Pd2Ni2ZrHf2As4 in No. 6
functional: r²SCAN
mean Bader charge (Hf): 1.73 e
mean Bader charge (Zr): 1.63 e
mean Bader charge (Ni): -0.21 e
mean Bader charge (Pd): -0.49 e
mean Bader charge (As): -0.92 e

KAl2O6P in No. 15
functional: r²SCAN
mean Bader charge (K): 0.87 e
mean Bader charge (Al): 2.59 e
mean Bader charge (P): 3.92 e
mean Bader charge (O): -1.66 e

GaH2(BH4) in C2/c
functional: r2SCAN+rVV10
mean Bader charge (Ga): 1.26 e
mean Bader charge (B): 1.79 e
mean Bader charge (H): -0.51 e

SnCsSbS3 in No. 11
functional: r2SCAN+rVV10
mean Bader charge (Cs): 0.80 e
mean Bader charge (Sn): 1.06 e
mean Bader charge (Sb): 1.16 e
mean Bader charge (S): -1.01 e